1. orthorhombic CTe₂ (Cmce): rVV10 conventional cell volume (Z = 4) 394.7 Å³
2. orthorhombic Sc-W-Ru compound Sc₅WRu₆ (Cmmm): r²SCAN conventional cell volume 383.5 Å³, number of atoms in the cell 24